Calculated properties

r²SCAN with HSE06 band edges gives S$_{N}$ in AlN (Fm$\bar{3}$m) (in the growth limit that most favours this defect) a formation energy with Fermi level in mid gap of 4.40 eV.
r²SCAN with HSE06 band edges predicts that Vac$_{V}$ in V$_2$MgAg$_2$BaO$_8$ (P$\bar{3}$) (atomic chemical potentials pinned by the products of host decomposition) has a formation energy with Fermi level in mid gap of 5.18 eV.